1. Cu1 Ta1 Ti1 V1 (Ama2): BEEF-vdW cell volume (Z = 4) 244.0 Å³